Calculated properties

r2SCAN+rVV10 gives CrInTe₃ (P2₁/m, No. 11) a density of states at the Fermi energy of 0.16 per eV per atom. r2SCAN meta-GGA predicts that Ag₃MnO₈Pd₃ (C2/m, No. 12) has a ⟨V_Bader⟩(Ag) of 21.5 Å3, a ⟨V_Bader⟩(Mn) of 6.7 Å3, a ⟨V_Bader⟩(Pd) of 12.8 Å3 and a ⟨V_Bader⟩(O) of 11.6 Å3. r2SCAN meta-GGA gives FeRe (P4/nmm, No. 129) a volume per atom of 13.3 Å³/atom. r2SCAN meta-GGA predicts that Be₂F₆Sr (C2/c, No. 15) has a F 2p electron count per atom (filled states) of 5.7 and a centre of gravity of the occupied F 2p states with respect to the top of the valence band of -1.98 eV. r2SCAN+U predicts that CrMgMn₃O₈ (Cm, No. 8) has an n-type DOS effective mass of 3.0 m0, a NC (300 K) of 1.3e+20 cm^-3, a spacing of the two lowest conduction bands in the spin channel of the CBM of 0.10 eV, a hole mass of 2.8 m0, a hole DOS mass mdh of 4.3 m0 and an effective density of states in the valence band at 300 K of 2.3e+20 cm^-3. r2SCAN+rVV10 gives BrH₂Sc (R3̄m, No. 166) (calculated at 300 K) a lattice contribution to the thermal conductivity of 6.9 W/(m·K), a lattice thermal conductivity κl in the absence of isotopic disorder of 7.0 W/(m·K), a phonon thermal conductivity κph in grains of size 100 nm of 5.0 W/(m·K), a lattice heat diffusivity of 3.8 mm²/s, a volumetric heat capacity at constant volume of 1.83 MJ/(m³ K) and a heat-capacity-weighted mean anharmonic linewidth relative to frequency (%) of 2.9. r2SCAN meta-GGA gives Pd₃Zn (I4/mmm, No. 139) (remark: metallic, and in good metals electrons carry most of the heat) a ratio of bulk modulus to shear modulus of 4.15, a longitudinal speed of sound of 4.52 km/s, a shear sound velocity of 1.93 km/s, an average speed of sound of 2.18 km/s, a Debye temperature TD of 266 K and a minimum lattice thermal conductivity κ_min of 0.78 W/(m·K). r2SCAN meta-GGA predicts that B₄Co₄N₃Y₃ (I4/mmm, No. 139) has a L* value of 72, a CIE a* of 0.00, a colour coordinate b* of 2 and a CIELAB chroma C* of 2. r2SCAN+rVV10 with HSE06 band edges gives the Sn(100)/KInTe₂(100) interface (remark: this method failed a lab check: a barrier's change between two metals on one substrate) a Schottky barrier to the conduction band of 0.0909 eV and a Schottky barrier to the valence band of 1.52 eV. r2SCAN+rVV10 gives AgBiCu (P3, No. 143) a net magnetic moment μ of 0.00 μ_B/atom. HSE06 hybrid DFT predicts that AsIn₂P (Pm, No. 6) (+0.8% (001) biaxial strain) has a calculated band-gap energy of 0.79 eV. linear response in PBEsol gives C₂NiTh₂ (I4/mmm, No. 139) a λep of 0.22.